Calculated properties

We ran r2SCAN on the niobium silicide Nb5Si2 [P-1, no. 2] and found that its unit cell volume is 239.8 Å³ and its number of formula units Z is 2. We ran PBEsol on CsCl-type AlRh and found that its unit cell volume (Z = 1) is 26.27 Å³ and its volume per atom is 13.13 Å³. When the cesium lead fluoride Cs2PbF6 [Fm-3m, no. 225] is calculated with r2SCAN, the volume of the unit cell is 790.1 Å³, the number of atoms in the cell is 36 and the volume per atom is 21.95 Å³. We ran r2SCAN on Ti10Mn2Fe9Pt3 [P4/mmm] and found that its volume of the conventional unit cell (24 atoms) is 321.1 Å³. We ran r²SCAN+rVV10 on ScPtGe2As5 [P21/m, no. 11] and found that its unit-cell volume is 402.7 Å³ and its number of atoms in the cell is 18. When tetragonal TlSe [I4/mcm] is calculated with PET-OMAD-S (machine-learned potential), the unit-cell volume (16 atoms) is 440.0 Å³. When the nickel zinc silicide Ni4Zn3Si2 [P4/mmm, no. 123] is calculated with r2SCAN, the unit cell volume is 108.4 Å³ and the number of atoms in the cell is 9. When alpha-CTa2 is calculated with PET-OMat-S (machine-learned potential), the volume of the unit cell is 41.81 Å³ and the number of atoms in the cell is 3. When intermetallic Au5Bi [P2/m, no. 10] is calculated with BEEF-vdW, the volume of the conventional unit cell is 124.2 Å³ and the number of formula units Z is 1. We ran r²SCAN+D3(BJ) on ordered InSe0.75S0.25 [P3m1, no. 156] and found that its cell volume V (8 atoms) is 230.9 Å³. When intermetallic MoAu6Al [P4/mmm, no. 123] is calculated with r²SCAN+rVV10 (remark: not the ground state), the conventional cell volume (Z = 1) is 136.0 Å³. We ran r²SCAN+D4 on Sb4SiTe7 [P-3m1, no. 164] and found that its cell volume V (Z = 1) is 377.8 Å³. We ran r2SCAN on NbZr2TiN4 [Pmm2] and found that its volume of the unit cell (Z = 1) is 88.38 Å³ and its volume per atom is 11.05 Å³. We ran r²SCAN+D3(BJ) on TaCdI4 [C2/m] (remark: doubtful: the cells may be in different spin or electronic states, so their differences needn't come from the stated change) and found that its conventional cell volume (Z = 2) is 408.0 Å³ and its volume per atom is 34.00 Å³. We ran r2SCAN on KMo2As2 [I4/mmm] and found that its cell volume V (10 atoms) is 222.3 Å³. When the lithium bismuth indium sulfide Li2BiInS4 [C2/c, no. 15] is calculated with r2SCAN, the cell volume V (Z = 4) is 649.9 Å³. When LaRu2BGe2 [P4/mmm, no. 123] is calculated with r2SCAN, the unit cell volume is 98.27 Å³, the number of atoms in the cell is 6 and the volume per atom is 16.38 Å³. We ran r2SCAN on the lithium indium fluoride LiInF4 [Pbcn, no. 60] and found that its volume of the unit cell is 276.7 Å³, its number of atoms in the cell is 24 and its volume per atom is 11.53 Å³. We ran r2SCAN on YV31C31H [C2/m] and found that its unit cell volume (128 atoms) is 1165 Å³ and its volume per atom is 9.100 Å³. When Ag2FeGaS4 [I-4] is calculated with r²SCAN+rVV10, the volume of the unit cell (16 atoms) is 336.6 Å³. When intermetallic Ag4Al3 [R-3m, no. 166] is calculated with LDA, the unit cell volume (hexagonal axes) is 335.5 Å³, the number of atoms in the cell is 21 and the volume per atom is 15.98 Å³. We ran HSE06+D3 on BSeCl [Amm2, no. 38] and found that its volume of the conventional unit cell (Z = 2) is 157.8 Å³ and its volume per atom is 26.29 Å³. When indium phosphide (InP) is calculated with WC, the volume of the unit cell (8 atoms) is 207.2 Å³. We ran r2SCAN on Sr11Si4O19 [I-4m2, no. 119] and found that its cell volume V (Z = 2) is 1092 Å³. We ran PBEsol on Ta4GaTe4Se4 [F-43m, no. 216] and found that its unit cell volume is 1273 Å³ and its number of atoms in the cell is 52. We ran r2SCAN on CoGeO4 [P-421m, no. 113] and found that its cell volume (12 atoms) is 107.3 Å³. We ran MACE-MPA-0 (machine-learned potential) on ordered Cd0.5Zn0.5O [Cm, no. 8] and found that its cell volume is 232.3 Å³ and its number of atoms in the cell is 16. We ran PBEsol on intermetallic SrPd2In2 [I4/mmm, no. 139] and found that its cell volume V (10 atoms) is 235.0 Å³. We ran PBEsol on RhNiSi3Ge [Cm, no. 8] and found that its volume of the conventional unit cell is 174.4 Å³ and its number of atoms in the cell is 12. We ran r2SCAN on the niobium palladium sulfide Nb3PdS6 [R-3, no. 148] and found that its unit cell volume (hexagonal axes) is 555.9 Å³ and its number of formula units Z is 3. When the rubidium potassium copper fluoride Rb2KCuF6 [Fm-3m, no. 225] is calculated with r2SCAN, the cell volume V is 670.8 Å³ and the number of atoms in the cell is 40. We ran r²SCAN+D3(BJ) on TaSTe [R3m] and found that its volume of the conventional unit cell (hexagonal axes, 9 atoms) is 208.5 Å³.